First-principles data

Ag2CrO2 (P-3m1, #164); r²SCAN+U; formation energy -1.30 eV/atom
NbNiSn (F-43m, #216); LDA; formation energy -0.23 eV/atom
Zn0.933Sn0.067S (F-43m, #216), chemically disordered alloy; r²SCAN (remark: The cell didn't keep the structure that is given, since its atoms moved up to 1.4 Å from their sites and the atoms of one kind of site moved 0.31 Å together, so its values are those of a distorted form); formation energy -0.90 eV/atom
V6N (P-31m, #162); HSE06; formation energy -0.32 eV/atom
SrAgBeF5 (Cmcm, #63); r²SCAN; formation energy -3.16 eV/atom
Be8PbGe7As4P12 (P1); r²SCANh; formation energy -0.29 eV/atom
Al8N7As (Fmm2, #42); PBEsol+D3 (remark: doubtful: it includes the strain energy of another functional's geometry); formation energy -1.19 eV/atom
TaVO4 (Pmn21, #31); r²SCAN; formation energy -2.92 eV/atom
Ba2SnMo2N4 (P1, #1); r²SCAN; formation energy -0.71 eV/atom
Y2Mn2Zn15 (R-3m, #166); r²SCAN; formation energy -0.26 eV/atom
La2Ag4Al3Si (P-4m2); PBEsol; formation energy -0.37 eV/atom
Pb3ZnS4 (R-3m, #166); HSE06; formation energy -0.53 eV/atom
CaYMg (I4mm, #107); r²SCAN; formation energy 0.00 eV/atom
ScAuPtZn (F-43m, #216); MS1; formation energy -0.80 eV/atom
PbLu2Se4 (Pnma, #62); r²SCAN+rVV10; formation energy -1.68 eV/atom
CoMn2NbO6 (P1, #1); r²SCAN+rVV10; formation energy -2.19 eV/atom
HfTi2N2 (Immm, #71); PET-OMat-S (machine-learned potential); formation energy -1.57 eV/atom
FeRh3Ni3 (I4mm, #107); r²SCAN (remark: doubtful); formation energy 0.01 eV/atom
W2MnS4Se2 (P3m1, #156); r²SCAN+rVV10 (remark: not the ground state); formation energy -0.80 eV/atom
PdSO4 (C2/c); r²SCAN; formation energy -1.06 eV/atom
SrYO2 (Pca21, #29); r²SCAN; formation energy -3.10 eV/atom
Y17Bi6AlO36 (P1, #1); r²SCANh; formation energy -3.10 eV/atom
La2YAl2 (Immm, #71); r²SCAN; formation energy -0.35 eV/atom
NiMnSe4 (P2/m, #10); r²SCAN+rVV10; formation energy -0.47 eV/atom
V2Ni (I4/mcm, #140); PBEsol; formation energy -0.07 eV/atom
TaMo3Se6Te2 (P-6m2, #187); OFR2 (remark: doubtful: it includes the strain energy of another functional's geometry); formation energy -0.59 eV/atom
Mg2CdSe3 (Cc, #9); r²SCAN; formation energy -1.23 eV/atom
Sn5Se4 (I4/m, #87); SevenNet-0 (machine-learned potential); formation energy -0.27 eV/atom
PbZn3TeSeS2 (Pm, #6); HSE06; formation energy -0.64 eV/atom
ZrSnSe3Te (P3m1, #156); r²SCAN+rVV10; formation energy -0.91 eV/atom
Al5NP3As (R3m, #160); optB88-vdW (remark: doubtful: it includes the strain energy of another functional's geometry); formation energy -0.68 eV/atom
Au2SnSb (P-6m2); OFR2; formation energy -0.10 eV/atom